Within DFT-HSE06, the CdHgSe2 (1 0 2) surface in I-42d, no. 122 (CdHgSe2 termination above CdHgSe2, from the bulk band edges) is found to have a surface ionization energy of 6.00 eV.
Within DFT-r2SCAN, M'-dysprosium orthotantalate is found to have a hole mass (at 37° from c) of 1.3 m_e, a hole mass (along b) of 3.2 m_e and a hole mass (at 37° from the normal to the bc plane) of 4.1 m_e.
Sn2FeLa6 in P-62m, no. 189 was studied in DFT-r2SCAN, where its states at the Fermi level equals 0.63 per eV per atom.
In2Zn3BaO7 in P63mc, no. 186 was studied in DFT-r2SCAN, where its mean Bader basin volume (Ba) equals 25.4 Å³, its mean Bader basin volume (Zn) equals 10.5 Å³, its mean Bader basin volume (In) equals 12.7 Å³ and its mean Bader basin volume (O) equals 14.0 Å³.
NiTlNaF6 in P-31c, no. 163 was studied in r²SCAN+U, where its highest phonon frequency equals 467 cm-1, its highest longitudinal phonon frequency at gamma equals 467 cm-1, its mean phonon frequency equals 246 cm-1, its Debye temperature of the mean phonon frequency equals 473 K, its widest phonon gap equals 25 cm-1 and its zero point energy equals 45.8 meV/atom.
Within r²SCAN+rVV10, Al2Mg2Se4S in P-3m1, no. 164 (at 300 K) is found to have a frequency below which heat is carried in 100 nm grains (50%) of 83 cm-1 and a frequency below which heat is carried in 100 nm grains (90%) of 140 cm-1.
SrBi2O6 in P-31m was studied in a symmetry test for polarity (on r²SCAN's structure), where its ideal switching field equals 0 MV/cm.
In4LaCa in F-43m, no. 216 was studied in DFT-r2SCAN, where its interband ε2 (0.5 eV) equals 79, its interband ε2 (0.75 eV) equals 60, its interband ε2 (1 eV) equals 39, its interband ε2 (1.25 eV) equals 38, its interband ε2 (1.5 eV) equals 32 and its interband ε2 (2 eV) equals 18.
Within DFT-r2SCAN, AlPtSc2 in Pmm2, no. 25 is found to have a mean Bader basin volume (Sc) of 11.3 Å³, a mean Bader basin volume (Pt) of 30.0 Å³ and a mean Bader basin volume (Al) of 21.2 Å³.
Within DFT-r2SCAN, Ge substituting for Si at the C54-TiSi2(111)/Si(001) interface (1.12×10¹⁴ per cm²) (remark: an idealized interface; this method failed its lab check) is found to have an electron barrier of 0.33 eV and a hole barrier of 0.45 eV.
Within DFT-r2SCAN, LaYCu10 in Pmmm is found to have a field gradient Vzz (La) of 10.9 ×10²¹ V/m², a field gradient's asymmetry (La) of 0.13, a quadrupole coupling size (La) of 54.5 MHz, a highest NQR line (La) of 11.7 MHz, a field gradient Vzz (Y) of 5.91 ×10²¹ V/m² and a field gradient's asymmetry (Y) of 0.18.
Within WC, Ag2PtPd3S6 in P-3m1, no. 164 (at 16 GPa) is found to have a volume of 15.4 Å³/atom.
Within optB86b-vdW, AlGeSe3 in P-31m, no. 162 is found to have a formation energy of -0.55 eV/atom.
V2NiCl6 in C2/m, no. 12 was studied in r²SCAN+U, where its shear modulus equals 11 GPa and its Young's modulus equals 27 GPa.
InCaCsSe3 in Cmcm, no. 63 was studied in r²SCAN+rVV10, where its energy above hull equals 48 meV/atom, its cohesive energy equals 3.79 eV/atom and its density equals 4.47 g/cm³.
ZnNi2Ba3 in Pnma, no. 62 was studied in DFT-r2SCAN, where its field gradient Vzz (Zn) equals 5.21 ×10²¹ V/m², its field gradient's asymmetry (Zn) equals 0.59, its quadrupole coupling size (Zn) equals 15.4 MHz and its highest NQR line (Zn) equals 4.35 MHz.